Computed values

At the r2SCAN+rVV10 level, 1L phosphorene in contact with Ti3C2Cl2 shows an unrelaxed work of adhesion of 0.281 J m⁻², a sheet-to-surface distance of 3.385 angstrom, a contact work function of 4.533 eV and a vacuum-level shift ΔE_vac upon sheet adsorption of 0.097 eV.
According to r2SCAN+rVV10, monolayer WSi2N4 on Fe(110) has an unrelaxed work of adhesion of 0.443 J m⁻², a sheet-to-surface distance of 3.178 angstrom, a contact work function of 4.802 eV and a vacuum-level shift ΔE_vac upon sheet adsorption of -1.010 eV.
At the r2SCAN+rVV10 level, monolayer SnSe on TaN(110) (remark: the sheet didn't stay whole) shows an unrelaxed work of adhesion of 3.79 J m⁻².
According to r2SCAN+rVV10, 1L molybdenum disulfide in contact with nickel monoaluminide (110) has an unrelaxed work of adhesion of 0.750 J m⁻², a sheet-to-surface distance of 2.37 angstrom, a contact work function of 4.82 eV and a vacuum-level shift ΔE_vac upon sheet adsorption of 0.0289 eV.
At the r2SCAN+rVV10 level, 1L tin disulfide in contact with ruthenium dioxide (110) shows an unrelaxed work of adhesion of 0.335 J m⁻², a sheet-to-surface distance of 2.40 angstrom, a contact work function of 5.51 eV and a vacuum-level shift ΔE_vac upon sheet adsorption of 0.0691 eV.
At the r2SCAN+rVV10 level, 1L germanium monosulfide in contact with rhodium(110) (remark: the sheet didn't stay whole) shows an unrelaxed work of adhesion of 5.11 J m⁻², a sheet-to-surface distance of 1.17 angstrom, a contact work function of 4.55 eV and a vacuum-level shift ΔE_vac upon sheet adsorption of -0.158 eV.
According to r2SCAN+rVV10, 1L tin selenide in contact with antimony(0001) has an unrelaxed work of adhesion of 0.364 J m⁻², a sheet-to-surface distance of 3.193 angstrom, a contact work function of 4.161 eV and a vacuum-level shift ΔE_vac upon sheet adsorption of -0.011 eV.
At the r2SCAN+rVV10 level, 1L WSSe (S side down) in contact with aluminum(111) shows an unrelaxed work of adhesion of 0.387 J m⁻², a sheet-to-surface distance of 3.271 angstrom, a contact work function of 4.188 eV and a vacuum-level shift ΔE_vac upon sheet adsorption of -0.414 eV.
At the r2SCAN+rVV10 level, monolayer SnSe2 on In(101) shows an unrelaxed work of adhesion of 0.860 J m⁻², a sheet-to-surface distance of 2.51 angstrom, a contact work function of 3.98 eV and a vacuum-level shift ΔE_vac upon sheet adsorption of 1.07 eV.
At the r2SCAN+rVV10 level, 1L zirconium diselenide in contact with palladium(111) shows an unrelaxed work of adhesion of 1.32 J m⁻², a sheet-to-surface distance of 2.25 angstrom, a contact work function of 5.30 eV and a vacuum-level shift ΔE_vac upon sheet adsorption of -0.0864 eV.
At the r2SCAN+rVV10 level, 1L tin selenide in contact with titanium(10-10) (remark: the sheet didn't stay whole) shows an unrelaxed work of adhesion of 2.967 J m⁻², a sheet-to-surface distance of 1.615 angstrom, a contact work function of 3.930 eV and a vacuum-level shift ΔE_vac upon sheet adsorption of 0.035 eV.
According to r2SCAN+rVV10, monolayer Bi2Te3 on CoSi2(111) has an unrelaxed work of adhesion of 0.680 J m⁻², a sheet-to-surface distance of 2.504 angstrom, a contact work function of 5.258 eV and a vacuum-level shift ΔE_vac upon sheet adsorption of -0.785 eV.
According to r2SCAN+rVV10, 1L platinum diselenide in contact with tantalum diselenide has an unrelaxed work of adhesion of 0.294 J m⁻², a sheet-to-surface distance of 3.317 angstrom, a contact work function of 5.586 eV and a vacuum-level shift ΔE_vac upon sheet adsorption of -0.193 eV.
According to r2SCAN+rVV10, 1L bismuth oxybromide in contact with titanium disulfide has an unrelaxed work of adhesion of 0.220 J m⁻², a sheet-to-surface distance of 3.316 angstrom, a contact work function of 5.973 eV and a vacuum-level shift ΔE_vac upon sheet adsorption of -0.116 eV.
According to r2SCAN+rVV10, 1L tin selenide in contact with Ta2Se has an unrelaxed work of adhesion of 0.369 J m⁻², a sheet-to-surface distance of 3.242 angstrom, a contact work function of 3.772 eV and a vacuum-level shift ΔE_vac upon sheet adsorption of 0.121 eV.
At the r2SCAN+rVV10 level, 1L lead iodide in contact with PdBi2 shows an unrelaxed work of adhesion of 0.229 J m⁻², a sheet-to-surface distance of 3.707 angstrom, a contact work function of 3.815 eV and a vacuum-level shift ΔE_vac upon sheet adsorption of 0.016 eV.
At the r2SCAN+rVV10 level, 1L tin diselenide in contact with ruthenium(0001) (remark: the sheet didn't stay whole) shows an unrelaxed work of adhesion of 5.507 J m⁻², a sheet-to-surface distance of 1.889 angstrom, a contact work function of 5.109 eV and a vacuum-level shift ΔE_vac upon sheet adsorption of 0.223 eV.
According to r2SCAN+rVV10, monolayer WSSe (S side down) on In(001) has an unrelaxed work of adhesion of 0.390 J m⁻², a sheet-to-surface distance of 3.202 angstrom, a contact work function of 4.068 eV and a vacuum-level shift ΔE_vac upon sheet adsorption of -0.341 eV.
At the r2SCAN+rVV10 level, monolayer HfS2 on Fe(110) shows an unrelaxed work of adhesion of 1.62 J m⁻², a sheet-to-surface distance of 1.95 angstrom, a contact work function of 5.04 eV and a vacuum-level shift ΔE_vac upon sheet adsorption of 0.00400 eV.
According to r2SCAN+rVV10, 1L molybdenum ditelluride in contact with platinum(110) has an unrelaxed work of adhesion of 1.749 J m⁻², a sheet-to-surface distance of 2.333 angstrom, a contact work function of 5.407 eV and a vacuum-level shift ΔE_vac upon sheet adsorption of -0.966 eV.
At the r2SCAN+rVV10 level, 1L molybdenum diselenide in contact with molybdenum disilicide (110) shows an unrelaxed work of adhesion of 0.754 J m⁻², a sheet-to-surface distance of 2.85 angstrom, a contact work function of 4.14 eV and a vacuum-level shift ΔE_vac upon sheet adsorption of 0.193 eV.
According to r2SCAN+rVV10, 1L tin monoxide in contact with silver(100) has an unrelaxed work of adhesion of 0.824 J m⁻², a sheet-to-surface distance of 2.51 angstrom, a contact work function of 4.33 eV and a vacuum-level shift ΔE_vac upon sheet adsorption of -0.653 eV.
At the r2SCAN+rVV10 level, 1L tungsten diselenide in contact with antimony(01-12) shows an unrelaxed work of adhesion of 0.342 J m⁻², a sheet-to-surface distance of 3.479 angstrom, a contact work function of 4.179 eV and a vacuum-level shift ΔE_vac upon sheet adsorption of 0.036 eV.
At the r2SCAN+rVV10 level, 1L germanium selenide in contact with rhenium(0001) (remark: the sheet didn't stay whole) shows an unrelaxed work of adhesion of 2.45 J m⁻², a sheet-to-surface distance of 2.35 angstrom, a contact work function of 5.04 eV and a vacuum-level shift ΔE_vac upon sheet adsorption of -0.650 eV.
At the r2SCAN+rVV10 level, monolayer arsenene on AuIn2(111) shows an unrelaxed work of adhesion of 0.499 J m⁻², a sheet-to-surface distance of 2.671 angstrom, a contact work function of 4.225 eV and a vacuum-level shift ΔE_vac upon sheet adsorption of 0.073 eV.
At the r2SCAN+rVV10 level, monolayer GaTe on VS2 shows an unrelaxed work of adhesion of 0.275 J m⁻², a sheet-to-surface distance of 3.442 angstrom, a contact work function of 5.671 eV and a vacuum-level shift ΔE_vac upon sheet adsorption of -0.578 eV.
At the r2SCAN+rVV10 level, 1L titanium trisulfide in contact with niobium(100) (remark: the sheet didn't stay whole) shows an unrelaxed work of adhesion of 6.92 J m⁻², a sheet-to-surface distance of 1.36 angstrom, a contact work function of 3.60 eV and a vacuum-level shift ΔE_vac upon sheet adsorption of 1.18 eV.
At the r2SCAN+rVV10 level, 1L gallium(II) sulfide in contact with PdBi2 shows an unrelaxed work of adhesion of 0.263 J m⁻², a sheet-to-surface distance of 3.60 angstrom, a contact work function of 3.84 eV and a vacuum-level shift ΔE_vac upon sheet adsorption of 0.0701 eV.
According to r2SCAN+rVV10, monolayer MoTe2 on Zn(0001) has an unrelaxed work of adhesion of 0.486 J m⁻², a sheet-to-surface distance of 3.32 angstrom, a contact work function of 4.25 eV and a vacuum-level shift ΔE_vac upon sheet adsorption of -0.0716 eV.
According to r2SCAN+rVV10, 1L molybdenum diselenide in contact with HfSiS has an unrelaxed work of adhesion of 0.304 J m⁻², a sheet-to-surface distance of 3.40 angstrom, a contact work function of 4.70 eV and a vacuum-level shift ΔE_vac upon sheet adsorption of 0.0779 eV.
According to r2SCAN+rVV10, 1L gallium telluride in contact with hafnium ditelluride has an unrelaxed work of adhesion of 0.243 J m⁻², a sheet-to-surface distance of 3.61 angstrom, a contact work function of 4.89 eV and a vacuum-level shift ΔE_vac upon sheet adsorption of -0.108 eV.
At the r2SCAN+rVV10 level, 1L molybdenum ditelluride in contact with copper(111) shows an unrelaxed work of adhesion of 1.06 J m⁻², a sheet-to-surface distance of 2.53 angstrom, a contact work function of 4.77 eV and a vacuum-level shift ΔE_vac upon sheet adsorption of -0.542 eV.